Simulation summary

According to r²SCAN+rVV10, amorphous boron-carbon (52 at.% B and 48 at.% C, ρ = 2.981 g/cm³) (remark: a learned potential made the glass) has a Young modulus of 529.598 GPa, a mean coordination of 4.650, a mean bond length of 1.634 Å, a formation energy of 0.451 eV per atom and a pressure (−Tr(σ)/3) of 24.699 GPa.

At the r²SCAN+rVV10 level, a-B:H (20 at.% H, ρ = 1.748 g/cm³) (remark: a learned potential made the glass) shows a Young modulus of 159.865 GPa, a mean coordination of 6.002, a mean bond length of 1.790 Å, a formation energy of 0.149 eV per atom and a pressure (−Tr(σ)/3) of -2.032 GPa.

According to r²SCAN+rVV10, a-Si0.741C0.123N0.136:H (19 at.% H, ρ = 2.290 g/cm³) (remark: a learned potential made the glass) has a Young modulus of 109 GPa, a mean coordination of 3.83, a mean bond length of 2.144 Å, a formation energy of -0.0126 eV per atom and a pressure (−Tr(σ)/3) of 0.079 GPa.

According to r²SCAN+rVV10, amorphous C41N30Si29 at 2.181 g/cm³ (remark: a learned potential made the glass) has a Young modulus of 147.724 GPa, a mean coordination of 3.160, a mean bond length of 1.686 Å, a formation energy of -0.113 eV per atom and a pressure (−Tr(σ)/3) of -3.329 GPa.

At the r²SCAN+rVV10 level, amorphous silicon-carbon-oxygen-hydrogen (44 at.% Si, 26 at.% C, 6 at.% O and 24 at.% H, ρ = 2.116 g/cm³) (remark: a learned potential made the glass) shows a Young modulus of 96.816 GPa, a mean bond length of 1.945 Å, a formation energy of -0.121 eV per atom and a pressure (−Tr(σ)/3) of -2.474 GPa.

At the r²SCAN+rVV10 level, a-SiC2.571 (ρ = 2.176 g/cm³) (remark: a learned potential made the glass) shows a Young modulus of 168.825 GPa, a mean coordination of 3.330, a mean bond length of 1.737 Å, a formation energy of 0.544 eV per atom and a pressure (−Tr(σ)/3) of -2.292 GPa.